Crystal & Symmetry & Method & Theoretical least direct gap [eV] \\
\hline
NaPH2Se2 & C2/m & r2SCAN+rVV10 & 2.49 \\
ordered Hg0.5Zn0.5Se & I-42d, tetragonal & hybrid DFT (HSE06) & 0.96 \\
Tutton salt Rb2Mn(SeO4)2·6H2O & - & hybrid DFT (HSE06) & 4.24 \\